Computed values

1. Na8MnP4 in Fd-3m: DFT-PBE net magnetisation 0.00 μB per formula unit
2. LaCl<sub>2</sub> in I4/mmm: DFT-PBE net magnetisation 0.00 μB per formula unit
3. BaNb<sub>3</sub>S<sub>6</sub> in P-62m: DFT-r2SCAN net magnetisation 0.00 μB per formula unit
4. BaPb3Te4 in R-3m: r²SCAN+rVV10 net magnetisation 0.00 μB per formula unit
5. Ba2GeI6 in P-3: r²SCAN+rVV10 net magnetisation 0.00 μB per formula unit
6. Ni<sub>5</sub>Hg in Cmmm: DFT-HSE06 (remark: doubtful: the cell isn't fully relaxed; another spin order may be lower) net magnetisation 4.64 μB per formula unit
7. Sr<sub>2</sub>CoO<sub>3</sub>F in Aea2: DFT-r2SCAN net magnetisation 0.00 μB per formula unit
8. WV<sub>3</sub>O<sub>8</sub> in C2/m: MS2 (remark: another spin order may be lower) net magnetisation 5.00 μB per formula unit